Compound	Space group	System	Functional	Remark	Result
CoMgLa2Ba	P4/mmm, no. 123	-	r2SCAN	-	450 nm reflectance 57 %; 550 nm reflectance 53 %; 633 nm reflectance 57 %; 650 nm reflectance 59 %
KTl2TaS4	Pmn21	-	r²SCAN+rVV10	-	3p-projected electron count per K site in the occupied bands 6.0; DOS-weighted average of E − E_VBM over occupied K 3p states -13.07 eV; 6s-projected electron count per Tl site in the occupied bands 1.8; DOS-weighted average of E − E_VBM over occupied Tl 6s states -4.09 eV; 6p-projected electron count per Tl site in the occupied bands 1.0; 5d-projected electron count per Ta site in the occupied bands 3.6
Ru16TaSi15	Pmmm, no. 47	-	r2SCAN	-	heat of formation -0.63 eV/atom
Sc6Ge2SbTe3	C2/m, no. 12	-	r2SCAN	-	Fermi-level density of states g(E_F) in the presence of SOC 0.24 per eV per atom
zircon-type ThGeO4	-	start: r²SCAN, carriers: electrons	G₀W₀@r²SCAN, with spin-orbit coupling where it matters, averaged at 300 K, over all directions	-	average electron effective mass (G0W0) 0.32 m_e
TiPoO4	Pc, no. 7	-	r²SCANh	-	calculated smallest direct gap 4.03 eV; crystallographic density D_x 7.15 g/cm^3
MnSrOS	Cmc2_1, no. 36	-	r2SCAN	-	Mn quadrupolar coupling constant C_Q (absolute value) 55.5 MHz; position of the highest-frequency peak in the manganese NQR spectrum 16.2 MHz; electric field gradient (EFG) V_zz at oxygen nuclei 3.07 ×10²¹ V/m²; EFG asymmetry parameter η at the O site 0.57; O quadrupolar coupling constant C_Q (absolute value) 1.90 MHz; position of the highest-frequency peak in the oxygen NQR spectrum 0.540 MHz
VCsOBr2Cl2	C2, no. 5	-	HSE06	-	atomic volume 33.0 Å^3/atom
Fe3V2Si	P6_3/mmc, no. 194	-	r2SCAN	-	max. atomic-sphere spin moment m_s 2.08 μB; total energy of the lowest non-AM ordering minus that of the lowest AM ordering -148 meV per magnetic atom
TaK2Br6	Fm-3m, no. 225	+1.2% uniaxial strain along [110]	MS0	-	electronic DOS in a window of about ±0.2 eV centered on the Fermi energy 1.000 states/eV per atom
CmOBr	P4/nmm, no. 129	-	r²SCAN+rVV10 shifted to the HSE06 gap	-	direct absorption onset at α = 1 μm⁻¹ 5.35 eV; calculated onset energy in excess of the band gap E_g 0.11 eV; direct absorption onset at α = 10 μm⁻¹ 5.64 eV; 589 nm absorption coefficient due to k-conserving transitions 0.00 per μm; η_max of an ideal 0.5 μm thick solar cell (direct transitions only) 0.0 %
PuPtPb2O6	C2/m, no. 12	-	HSE06	-	calculated bandgap energy 1.41 eV
PtMg8	I4/mmm, no. 139	-	r2SCAN	-	real part of the dielectric constant at a wavelength of 633 nm -26; imaginary permittivity ε″ at 633 nm 22
MnBa2TlCl8	P-1, no. 2	-	r²SCAN+U+rVV10	-	hull distance 84 meV/atom; crystallographic density D_x 4.07 g/cm^3; heat of formation with spin-orbit effects included -2.033 eV/atom
SnLaCsI6	P312, no. 149	-	r²SCAN+rVV10	-	basal-plane hole effective mass 3.5 m_e; hole effective mass along c 4.1 m_e
GdAt2Cl	C2/m, no. 12	-	r²SCAN+rVV10	-	hull distance 45 meV/atom; crystallographic density D_x 5.92 g/cm^3; heat of formation with spin-orbit effects included -1.629 eV/atom
BaZnO2	Pnma	(100) surface, 6.0 Å film	PET-OMAD-S (machine-learned potential)	-	surface energy γ 0.82 J/m2
Ru2ThLaAs2O2	P4mm, no. 99	-	r²SCAN with the coupling to phonons	-	Sommerfeld constant γ from r2SCAN 4.96 mJ/(mol K²)
Al2Na2K3RbH12	Pn-3m, no. 224	-	r2SCAN	-	crystallographic density D_x 1.96 g/cm^3; decomposition energy (negative if stable) 2 meV/atom; cohesive energy per atom 2.37 eV/atom
Sr2Zn3Al4Sn	P-4m2	-	r2SCAN	-	atomic volume 21.6 Å^3/atom
CsI2F	P4/mmm, no. 123	-	HSE06	-	electron effective mass m* 0.35 m_e
Zn4HgSi5As10	I-4, no. 82	-	r²SCANh	-	calculated bandgap energy 1.87 eV
Ta2PaK3O9	P-3m1, no. 164	-	r2SCAN	-	in-plane (ab) electron effective mass 1.4 m_e; effective electron mass in the c direction 5.3 m_e
YGaS3	Ama2	interstitial S, in the growth that favours it most	r²SCAN+rVV10 with HSE06 band edges	further charges may be stable	defect formation energy of the 0 charge state for E_F at the valence band edge 0.39 eV; defect formation energy of the -2 charge state for E_F at the valence band edge 4.42 eV